First-principles data

Compound & Space group & Case & Functional & Result & experimental value \\
\hline
BrCl$_2$In & C2/m & - & HSE06+BSE & binding energy of the lowest direct exciton 1.291 eV; energy of the lowest bright exciton 3.458 eV; refractive index at 589 nm with excitons 2.013 & - \\
O$_7$P$_2$Sr$_2$ & C2/m & [001]–[010] shear strain: +3.38% & HSE06+BSE & binding energy of the lowest direct exciton 0.965 eV; energy of the lowest bright exciton 6.021 eV; refractive index at 589 nm with excitons 1.701 & - \\
F$_6$GaY & Fm-3m & - & HSE06+BSE & binding energy of the lowest direct exciton 2.194 eV; energy of the lowest bright exciton 7.373 eV; refractive index at 589 nm with excitons 1.487 & - \\
MgO & P6$_3$/m & - & G0W0+BSE & binding energy of the lowest direct exciton 0.996 eV; refractive index at 589 nm with excitons 1.596 & MgO (Fm-3m): exciton binding energy = 89 meV, refractive index = 1.74 (at 589 nm) \\
F$_5$KZr & Immm & -1% biaxial strain parallel to (001) & HSE06+BSE & binding energy of the lowest direct exciton 3.602 eV; energy of the lowest bright exciton 6.830 eV; refractive index at 589 nm with excitons 1.454 & - \\
O$_2$Si & P6$_3$22 & uniaxial strain ∥ [0001]: +1.6% & HSE06+BSE & binding energy of the lowest direct exciton 1.339 eV; refractive index at 589 nm with excitons 1.508 & unstrained O2Si (amorphous): refractive index = 1.46 (infrared); unstrained O2Si (α-quartz, P3121): exciton binding energy = 0.6 eV (single crystal, approximate, absorption edge minus first exciton peak) \\
ClH$_3$Pb$_2$ & P-3m1 & - & HSE06+BSE & binding energy of the lowest direct exciton 0.200 eV & - \\
LiO & P4$_2$/mnm & uniaxial strain ∥ [100]: +0.8% & HSE06+BSE & binding energy of the lowest direct exciton 3.846 eV; energy of the lowest bright exciton 4.940 eV & - \\
Kr & Fm-3m & at 4 GPa & G0W0+BSE & binding energy of the lowest direct exciton 0.977 eV; energy of the lowest bright exciton 10.49 eV; refractive index at 589 nm with excitons 1.577 & Kr (solid, Fm-3m) at ambient pressure: exciton binding energy = 1.5 eV (Frenkel exciton, gap minus lowest exciton energy), refractive index = 1.346 (at 546.1 nm, solid at the triple point) \\
CdCl$_6$Na$_2$Pb & R3 & - & G0W0+BSE & binding energy of the lowest direct exciton 0.789 eV; energy of the lowest bright exciton 5.361 eV; refractive index at 589 nm with excitons 1.909 & - \\
Nb$_2$O$_8$PbSr & C2/m & - & HSE06+BSE & binding energy of the lowest direct exciton 1.255 eV; energy of the lowest bright exciton 3.527 eV; refractive index at 589 nm with excitons 1.983 & - \\
NbO$_4$Sc & P-4m2 & constrained to the YNbO$_4$ lattice & G0W0+BSE & binding energy of the lowest direct exciton 0.366 eV; energy of the lowest bright exciton 3.158 eV; refractive index at 589 nm with excitons 2.572 & - \\
Na2H4InO4Cl & P4/nmm & - & G0W0+BSE & binding energy of the lowest direct exciton 1.415 eV; energy of the lowest bright exciton 5.168 eV; refractive index at 589 nm with excitons 1.624 & - \\
GeLi$_2$O$_3$ & Cmc2$_1$ & - & HSE06+BSE & binding energy of the lowest direct exciton 1.204 eV; energy of the lowest bright exciton 4.534 eV; refractive index at 589 nm with excitons 1.782 & refractive index = 1.73 (orthorhombic, at 589 nm) \\
WMo2S6 & - & sheet & G0W0+BSE & binding energy of the lowest direct exciton 0.518 eV; energy of the lowest bright exciton 2.126 eV & - \\
HfO$_8$SrV$_2$ & C2/m & uniaxial strain ∥ [001]: -0.75% & HSE06+BSE & binding energy of the lowest direct exciton 1.364 eV; energy of the lowest bright exciton 3.449 eV; refractive index at 589 nm with excitons 2.035 & - \\